Calculated properties

According to r2SCAN, tetragonal As4Ca2Pd3Rh [#115] has a density of states at the Fermi level of 0.57 per eV per atom. According to r²SCAN+SOC, trigonal C2K2Pt [#164] (remark: The undoped crystal's own electrons and holes change the coefficient by 10 μV/K or more up to 10¹⁸ per cm³ at 600 K and up to 10¹⁹ at 900 K, and the second set's often at heavier doping and lower temperature too. Those values hang on the gap, and on giving electrons and holes the same relaxation time. r2SCAN usually makes a gap too narrow. HSE06 gives these bands a gap of 1.32 eV) has an undoped Seebeck coefficient α at 600 K (scattering rate ∝ DOS) of -555 μV K⁻¹ and an undoped Seebeck coefficient α at 900 K (scattering rate ∝ DOS) of -332 μV K⁻¹. At the r²SCAN with HSE06 band edges level, crystalline WZn on amorphous HfO2 (remark: a learned potential made the glass; doubtful) shows a p-type Schottky barrier of 4.15 eV. According to r2SCAN, ZrRhAg2 [I4/mmm] has a G-modulus of 56.7 GPa, a Young's modulus (Y) of 151 GPa, a Poisson's ratio (μ) of 0.33, a ρ of 10 g/cc, a K of 150 GPa and a universal elastic anisotropy index of 1.2. According to r²SCAN+rVV10, monoclinic SrGa4O7 (110) covered by tetragonal zirconium monosulfide (001) has a shortest interatomic distance across the interface of 1.99 Å and an interface dipole potential step ΔV of 0.13 eV. According to r²SCAN+U, triclinic BaCuO7P2 [#2] has a net magnetic moment μ of 0.00 μB/atom. According to HSE06, rhombohedral BiScSe2 [#166] has a calculated bandgap energy of 0.00 eV. At the PET-OMat-S (machine-learned potential) level, KNaIn2Si2 [P4mm] shows a formation energy from the elements of 0.04 eV/atom. According to r2SCAN, the orthorhombic As4Sc5Se(011) surface [#71] (terminated by a half layer of Se, with Sc beneath) has an outward displacement of the outermost Se atoms relative to the slab centre of 0.13 Å. At the r²SCAN+rVV10 shifted to the HSE06 gap level, C17H18O3S [P-1] shows a long-wavelength refractive index of 1.76, a clamped-ion dielectric permittivity ε(∞) of 3.10, a real part of the complex refractive index at 589 nm of 1.80, a birefringence Δn at long wavelengths of 0.195, a birefringence Δn at 589 nm of 0.217 and an Abbe coefficient of 27. According to LC-ωPBE, orthorhombic CsH4PdRb [#47] has a calculated bandgap energy of 7.81 eV. According to r2SCAN, monoclinic BaN3W [#12] has an incompressibility of 114 GPa. At the r2SCAN level, rhombohedral SSc2Se [#166] (remark: metallic, and in good metals electrons carry most of the heat) shows a κe (Wiedemann–Franz, 300 K) of 15 W/mK, a bulk-to-shear modulus ratio of 1.87, a longitudinal sound velocity of 6.11 km/s, a transverse sound velocity of 3.42 km/s, an average speed of sound of 3.81 km/s, a Debye temperature (ΘD) of 424 K and a minimum phonon thermal conductivity of 1.0 W/mK. At the r2SCAN level, orthorhombic KLiO [#64] shows a calculated bandgap energy of 3.25 eV. At the r2SCAN level, Mn3CuAl4 [Pmmm] shows a shortest Cu–Al bond length of 2.61 Å and a shortest Mn–Al bond length of 2.61 Å. At the r²SCAN+U level, Mn3CrO6 [Ia-3] shows a net magnetic moment μ of 1.50 μB/atom.